First-principles data

Within r²SCAN+rVV10, Mg2P2Se6 in #12 is found to have a unit-cell volume (20 atoms) of 482.2 Å³.

ThMnAsN in P4/nmm was studied in r²SCAN, where its volume of the conventional unit cell equals 152.2 Å³ and its number of atoms in the cell equals 8.